Simulation summary

Compound  Symmetry  Theory  Result
Ca5 Se4 Te1  I4/m, No. 87  optB88-vdW  conventional cell volume 550.2 Å³; number of formula units Z 2
LaInS2  R-3m  TM  conventional cell volume (hexagonal axes, 12 atoms) 338.4 Å³; volume per atom 28.20 Å³
C$_{11}$H$_{11}$N$_3$O$_3$  P2$_1$, No. 4  r²SCAN+rVV10  conventional cell volume 504.0 Å³; number of formula units Z 2
Ca1 O88 Sr7 Ta32  P312, No. 149  r²SCAN  conventional cell volume 1676 Å³; number of formula units Z 1